{"compound": "Ba2CaPbSe4", "space_group": "P2/m", "method": "r²SCAN+rVV10", "unit-cell volume [Å³]": 252.7, "number of formula units Z": 1}
{"compound": "barium lead titanium oxide BaPbTi2O6", "space_group": "Pmm2", "method": "DFT-PBE", "unit-cell volume (10 atoms) [Å³]": 140.3}
{"compound": "Al5AgSe8", "space_group": "F-43m", "method": "SCAN+rVV10", "unit-cell volume [Å³]": 1209, "number of atoms in the cell": 56}
{"compound": "BaRh5P2", "space_group": "Immm", "method": "DFT-r2SCAN", "unit-cell volume (Z = 2) [Å³]": 262.2, "volume per atom [Å³]": 16.39}